Within r²SCAN+U, KBaUBr6 in P-31c is found to have a formation energy per atom of -2.06 eV per atom.
InNbTe2 in P-6m2 was studied in r²SCAN+rVV10, where its optical dielectric constant (real part, 633 nm) equals 7.3 and its imaginary part of the dielectric constant at a wavelength of 633 nm equals 14.
WO2F2 (tungsten dioxydifluoride) in Pmc2_1 was studied in r²SCAN+rVV10, where its ΔE_hull equals 60 meV atom⁻¹, its cohesive energy per atom equals 5.75 eV per atom, its ρ equals 4.39 g/cm^3 and its formation enthalpy with spin-orbit coupling equals -2.569 eV per atom.
Within DFT (r2SCAN), V2RhGe in P21/m is found to have a net magnetic moment μ of 0.12 Bohr magnetons per atom.
Within DFT (r2SCAN), a (010) slab of Ge(SO3)2 in P2_1/c (outermost layer O, subsurface O, S, O and Ge, from the bulk band edges) is found to have a surface IP of 9.91 eV.
La2Pt8Ge in Amm2 was studied in DFT (r2SCAN), where its lightness (L*) equals 81, its a* coordinate in CIELAB color space equals 2, its CIELAB yellow-blue coordinate b* equals 4 and its C*ab equals 5.
Pd8Bi3Te in Cm was studied in DFT (r2SCAN), where its main component Vzz of the EFG tensor at Te equals -10.7 ×10²¹ V/m² and its quadrupole asymmetry parameter for tellurium equals 0.59.
Within WC, Ta2Ag in P4/nmm is found to have a N(E) within ~0.2 eV of EF of 0.650 states/eV per atom.
LiNb3O8 in C2/c was studied in DFT (r2SCAN), where its average electronic part of the relative permittivity equals 5.193 and its direction-averaged n(0) equals 2.279.
Within DFT (r2SCAN), Na3PaU2N6 in C2/m is found to have a theoretical minimum direct energy gap of 1.12 eV and a theoretical energy gap including spin-orbit interaction of 0.84 eV.
Within DFT (r2SCAN), a (021) slab of KV4O10 in Cmcm (outermost layer 2 O (out of 3 O), subsurface V and, on the other side, outermost layer O (out of 3 O), subsurface O) is found to have an average surface formation energy of 0.78 J/m^2 and an average tensile surface stress (τ11 + τ22)/2 of 1.2 N/m.
Within r²SCAN+rVV10, Al0.54B0.26Si0.2O1.483N0.078 glass (remark: a learned potential made the glass) is found to have a mass density of 2.650 g/cm^3, a Young's modulus of elasticity of 97.911 GPa, a mean cation coordination number of 3.996, an avg. bond length of 1.687 angstrom and a formation energy E_f of -2.857 eV per atom.
Within r²SCAN+rVV10, C6H9N3O2 in P212121 is found to have a mean Bader charge on carbon atoms of 0.66 e, a mean Bader charge on hydrogen atoms of 0.27 e, a mean Bader charge on oxygen atoms of -1.29 e and a mean Bader charge on nitrogen atoms of -1.28 e.
Zr3MoC4 in R-3m was studied in DFT (r2SCAN), where its formation energy per atom equals -0.73 eV per atom.
Within DFT (r2SCAN), the (100) surface of NiTi2S4 in C2/m (ending in 2 S over Ti) is found to have a vacuum work function of 5.68 eV.
Within DFT (r2SCAN), V3NiIr2 in Cmmm is found to have a mean Bader charge on vanadium atoms of 1.06 e, a mean Bader charge on nickel atoms of -0.51 e and a mean Bader charge on iridium atoms of -1.34 e.